formula  symmetry  method  remark  magnetic moment [μB per atom]
Ca3Ir4Ge4  I-43m  r2SCAN  -  0.00
Zr3As2S  R-3m  r2SCAN  -  0.00
LuAsTe  P4/nmm  r2SCAN  -  0.00
Nb2CO  R-3m  PBE  -  0.00
CrTcF6  R-3  r²SCAN+U  -  0.12
NbMoN  P4/nmm  r2SCAN  -  0.00
Sc2Pt2In  C2/c  r2SCAN  -  0.00
Y3In  Pm-3m  r2SCAN  -  0.44
Li2MgGe  P6_3mc  HSE06  -  0.00
Cs2LiAg3Cl6  C2  r²SCAN+rVV10  -  0.00
NbRuPt4Si  P4/mmm  r2SCAN  -  0.08
Mn2FeWO6  P1  r²SCAN+U  -  0.40
NaMgAlI6  P-1  r2SCAN  -  0.00
FeSb2O6  P42/mnm  PBE  -  0.47
CaSc3O5  C2/m  PBE  -  0.00
NaICl6  R-3  r²SCAN+rVV10  -  0.00
CsTaTe3  P6_3mc  r2SCAN  -  0.00
CsIr2As2  I4/mmm  r²SCAN+rVV10  -  0.00
TcO(SeO3)·H2O  P2_1  r2SCAN  -  0.00
EuPdSi  P2_13  r2SCAN  -  2.32
BaNiAs  P6_3/mmc  r2SCAN  the magnetic order is undecided  0.08
La3AcN2Te3  Cm  r²SCANh  -  0.00
KBa2CrTe5  P2_1/m  r²SCAN+rVV10  -  0.00
orthorhombic SrFe2As2  -  PBE  -  0.00
Li3RhGe  R3m  PBEsol  -  0.00
RbAuZn2  R-3m  LDA  -  0.00
LiFeSe2  Pna2_1  HSE06  -  0.00
Na2CdZnSb2  Pmc2_1  PBE  -  0.00
Na2Ag2SnS4  Ibam  r²SCAN+rVV10  -  0.00
SrZnAsH  P3m1  HSE06  -  0.00
La2IrAu  Pbcm  r2SCAN  -  0.00
B19 MoIr  Pmma  r2SCAN  -  0.00